DFT (r2SCAN) predicts that P₃SSe₄Y₈ (#166) has a band centre from the Fermi level (filled shells, S 3p) of -5.44 eV. DFT (r2SCAN) predicts that LaMnNiP₂ (#119) has a band centre from the Fermi level (filled shells, Ni 3d) of -2.14 eV, an electrons per atom (filled shells, P 3p) of 3.9 and a band centre from the Fermi level (filled shells, P 3p) of -4.04 eV. r2SCAN+rVV10 gives Ba3GaAs (C2/m) a band centre from the Fermi level (filled shells, As 4s) of -9.81 eV, an electrons per atom (filled shells, As 4p) of 4.9 and a band centre from the Fermi level (filled shells, As 4p) of -1.90 eV. r2SCAN+U gives Pu2HBr3 (C2/m) a band centre from the Fermi level (filled shells, Br 4p) of -4.86 eV. r2SCAN+rVV10 predicts that CeInKSe₃ (#11) has a band centre from the Fermi level (filled shells, In 5s) of -5.11 eV, an electrons per atom (filled shells, In 5p) of 1.7, an electrons per atom (filled shells, Se 4p) of 4.6 and a band centre from the Fermi level (filled shells, Se 4p) of -2.45 eV. r2SCAN+rVV10 gives LaAs (lanthanum monoarsenide) (#221) a band centre from the Fermi level (filled shells, As 4p) of -1.98 eV.